Simulation summary

* Ti2GeO3 (Cmc2_1, #36): r2SCAN+U unit cell volume (144 atoms) 1888 Å³, volume per atom 13.11 Å³
* Fe3O8 (R-3m, #166): r2SCAN+U unit cell volume (hexagonal axes) 357.4 Å³, number of formula units Z 3
* RbBi2F7 (rubidium bismuth fluoride) (C2, #5): DFT-HSE06 unit cell volume (20 atoms) 376.6 Å³, volume per atom 18.83 Å³
* B1 HfN: WC unit cell volume 91.82 Å³, number of atoms in the cell 8
* Sc-Ru-Al compound Sc2RuAl (Fm-3m, #225): PET-OMat-S (machine-learned potential) unit cell volume (16 atoms) 286.3 Å³, volume per atom 17.90 Å³
* ordered ZnSn0.5Ge0.5O3 (Ima2, #46): rigid-ion Morse (force field) unit cell volume (40 atoms) 611.7 Å³, volume per atom 15.29 Å³
* In (I-43d): PET-OMAD-S (machine-learned potential) unit cell volume 308.4 Å³, number of atoms in the cell 12
* Ag-Sn compound Ag8Sn (I4/mmm, #139): MS-B86bl unit cell volume 320.0 Å³, number of formula units Z 2
* NbFe2 (Fd-3m): DFT-PBEsol unit cell volume 298.7 Å³, number of atoms in the cell 24
* Al4CdP4Se (R3m, #160): DFT-r2SCAN unit cell volume (hexagonal axes) 654.9 Å³, number of atoms in the cell 30
* Ca-Ir-Sn compound CaIrSn (P4/nmm, #129): r2SCAN+rVV10 unit cell volume (Z = 2) 136.7 Å³
* Ni-Co compound NiCo5 (P2/m, #10): EAM (force field) unit cell volume 66.73 Å³, number of atoms in the cell 6
* Rb2InPuO6 (rubidium indium plutonium oxide) (Fm-3m, #225): DFT-r2SCAN unit cell volume (Z = 4) 594.8 Å³
* Cu2O5S (C2/m, #12): DFT-r2SCAN unit cell volume 381.1 Å³, number of formula units Z 4
* NiPt8Al2 (C2/m): DFT-r2SCAN unit cell volume (Z = 2) 321.6 Å³
* BaSrHf2O6 (barium strontium hafnium oxide) (Cmmm, #65): DFT (LDA) unit cell volume 272.6 Å³, number of formula units Z 2, volume per atom 13.63 Å³